{"compound": "Nb₅Pt₄Cu", "space_group": "No. 123", "method": "DFT (r2SCAN)", "colour CIELAB (L*)": 82, "colour CIELAB (a*)": 0.00, "colour CIELAB (b*)": 6, "colour CIELAB (C*)": 6}